First-principles data

1. C22H22Cl2CuN2O8S2 (P-1): r2SCAN+rVV10 unit cell volume (Z = 1) 594.1 Å³, volume per atom 10.07 Å³
2. B2InO6V (R-3): SevenNet-0 (machine-learned potential) volume of the conventional unit cell (hexagonal axes, Z = 3) 304.3 Å³
3. Cs2Cu2P6O18·8H2O (P-1): r2SCAN+U unit cell volume 595.9 Å³, number of atoms in the cell 52
4. As2MgMn (R3m): DFT (LDA) conventional cell volume (hexagonal axes, Z = 3) 260.1 Å³
5. NaPb2S4Sb (Fmm2): DFT-r2SCAN unit-cell volume 825.6 Å³, number of atoms in the cell 32, volume per atom 25.80 Å³
6. gamma-CuTi (P4/nmm): DFT-PBEsol conventional cell volume (Z = 2) 55.28 Å³, volume per atom 13.82 Å³
7. CuS3Sn (R-3): HSE06+D3(BJ) volume of the unit cell (hexagonal axes) 593.0 Å³, number of formula units Z 6
8. Al3Cu2 (I4/mmm): PET-MAD-S 1.6 (machine-learned potential) volume of the unit cell (Z = 2) 137.3 Å³, volume per atom 13.73 Å³
9. GeSn (P6_3mc): DFT (LDA) unit-cell volume 217.7 Å³, number of formula units Z 4, volume per atom 27.21 Å³
10. TlTcO3 (Pm-3m): DFT-r2SCAN unit cell volume 61.75 Å³, number of atoms in the cell 5, volume per atom 12.35 Å³
11. BaPd2Sn (P6_3/mmc): r2SCAN+rVV10 cell volume (8 atoms) 204.0 Å³
12. TaNb2VN4 (P3m1): PET-MAD-S 1.6 (machine-learned potential) unit cell volume 82.67 Å³, number of formula units Z 1
13. ordered Hf0.5Zr0.5N (P-6m2): DFT-PBEsol conventional cell volume 46.33 Å³, number of atoms in the cell 4
14. CdCu2GeS2Se2 (Fmm2): CAM-B3LYP unit cell volume (Z = 4) 703.3 Å³, volume per atom 21.98 Å³
15. spinel Ni3O4: r2SCAN+U cell volume 546.0 Å³, number of formula units Z 8
16. NbGaF6 (P312): DFT-r2SCAN (remark: doubtful: it relaxed to a cell whose proportions differ from the given one's by over 8%) unit cell volume 141.2 Å³, number of formula units Z 1
17. PdZr (P4/nmm): DFT-r2SCAN unit-cell volume 74.80 Å³, number of formula units Z 2
18. CdHg2Zn3Se3Te3 (P31m): PET-OMAD-S+D3(BJ) (machine-learned potential) unit cell volume 326.3 Å³, number of atoms in the cell 12
19. In2S (P31m): SevenNet-0 (machine-learned potential) unit cell volume 250.0 Å³, number of atoms in the cell 9
20. stishovite (SiO2) (P42/mnm): DFT-PBE unit-cell volume (6 atoms) 47.95 Å³, volume per atom 7.992 Å³
21. AlGe2NaO6 (C2): DFT-r2SCAN volume of the unit cell (40 atoms) 439.6 Å³
22. Al2AsGa2P3 (Amm2): DFT-PBE unit cell volume 344.5 Å³, number of formula units Z 2
23. Ag2AuIn (P4/mmm): DFT-HSE06 volume of the unit cell (4 atoms) 74.18 Å³
24. S4SeTeZn6 (Cm): PET-OMAD-S+D3(BJ) (machine-learned potential) unit-cell volume (Z = 2) 488.5 Å³
25. Sr6In2P (P21/c): DFT-r2SCAN cell volume 727.4 Å³, number of atoms in the cell 18, volume per atom 40.41 Å³
26. AlMnSi (P4/nmm): r2SCAN+rVV10 unit cell volume 71.22 Å³, number of formula units Z 2, volume per atom 11.87 Å³
27. Cl3HRb4 (P4/mmm): PBEsol+D3 volume of the conventional unit cell 269.5 Å³, number of atoms in the cell 8
28. ordered Mg0.5Zn0.5S (P3m1): DFT-PBEsol cell volume (4 atoms) 83.46 Å³
29. Ce2GeIr (P2_1/m): SevenNet-0 (machine-learned potential) volume of the unit cell 190.7 Å³, number of formula units Z 2
30. Ir2NiPt (Pmmm): DFT-r2SCAN volume of the conventional unit cell (4 atoms) 54.82 Å³
31. delta-Er2S3: DFT-r2SCAN volume of the unit cell 692.4 Å³, number of atoms in the cell 30
32. Fe2Ge2Sr (Pmmn): DFT-r2SCAN unit cell volume 187.3 Å³, number of formula units Z 2, volume per atom 18.73 Å³